Calculated properties

formula & symmetry & method & energy of the lowest optically active exciton [eV] \\
\hline
rubidium lead iridium hydride (RbPbIrH6) & P3m1 & HSE06+BSE & 2.511 \\